First-principles data

| Crystal | Symmetry | Theory | Spin polarization P of the electric current [%] |
|---|---|---|---|
| K4NaCe3O8 | R-3m | r2SCAN+U | 100 |
| Ba3Ru2O7 | I4/mmm | r2SCAN meta-GGA | -59 |